[r²SCAN] CsCl-type CoFe: M_tot per f.u. = 4.82 μB